According to DFT-PBEsol, Mn5B2 (space group C2/c) (remark: another spin order may be lower) has a total spin moment per formula unit of 1.78 μB.
According to DFT-r2SCAN, CoNiB₂ (space group Amm2) has a total spin moment per formula unit of 0.00 μB.
According to DFT-r2SCAN, HfZr2N3 (space group P-3m1) has a total spin moment per formula unit of 0.00 μB.
According to DFT-r2SCAN, MgNbCo₂ (space group P4/mmm) (remark: other calculations of this phase find no net moment) has a total spin moment per formula unit of 1.46 μB.
According to DFT-r2SCAN, RbMgSF (space group P3m1) has a total spin moment per formula unit of 0.00 μB.
At the MVS level, MgPrPtIn3 (space group Pmma) (remark: another spin order may be lower) shows a total spin moment per formula unit of 2.39 μB.
According to r²SCAN+rVV10, Sr2BiRuO6 (space group C2/m) has a total spin moment per formula unit of 0.00 μB.
According to DFT-PBEsol, Li₂FeO₂ (space group P3̄m1) (remark: another spin order may be lower) has a total spin moment per formula unit of 4.0 μB.
According to DFT-r2SCAN, Cs₅GdO₄ (space group Pmmn) (remark: the magnetic order is undecided) has a total spin moment per formula unit of 7.0 μB.
At the DFT-HSE06 level, Ca₃V₁₂O₂₉(BO₃) (space group P1) (remark: the magnetic order is undecided) shows a total spin moment per formula unit of 5.00 μB.
According to DFT-r2SCAN, LiCuGa₂O₄ (space group P3̄m1) has a total spin moment per formula unit of 0.00 μB.
At the DFT-r2SCAN level, CuZn₃ (space group P3m1) shows a total spin moment per formula unit of 0.00 μB.
At the DFT-PBEsol level, K₂FeFCl₄ (space group P4/mmm) (remark: not the ground state) shows a total spin moment per formula unit of 5.00 μB.
According to SOGGA11, CrPt4Zn (space group P4/mmm) (remark: not the ground state) has a total spin moment per formula unit of 0.38 μB.
According to DFT-r2SCAN, Co₄Pt₃Sb (space group R3̄m) has a total spin moment per formula unit of 0.00 μB.
At the DFT-r2SCAN level, Mn₅Fe₂Ir₉ (space group I4/mmm) shows a total spin moment per formula unit of 1.79 μB.
At the HSE12s level, Hf3V3Nb2Co4 (space group I4/mmm) (remark: another spin order may be lower) shows a total spin moment per formula unit of 8.26 μB.
According to DFT-r2SCAN, LaNi₃In₂ (space group P6̄2m) has a total spin moment per formula unit of 0.46 μB.
According to DFT-r2SCAN, Heusler Cu2ZrAl (space group Fm-3m) has a total spin moment per formula unit of 0.00 μB.
According to r²SCAN+rVV10, K₂Se₅ (space group Cmcm) has a total spin moment per formula unit of 0.00 μB.
At the r²SCAN+U+rVV10 level, CuMg₃Cr₈F₄₈ (space group P1̄) (remark: the magnetic order is undecided) shows a total spin moment per formula unit of 7.00 μB.
According to DFT-r2SCAN, Ba2SrMn2O8 (space group R-3m) (remark: another spin order may be lower) has a total spin moment per formula unit of 4.00 μB.
According to optB86b-vdW, LuBiSeS₂ (space group R3m) has a total spin moment per formula unit of 0.00 μB.
According to DFT-r2SCAN, AuCu3-type UAl₃ has a total spin moment per formula unit of 0.00 μB.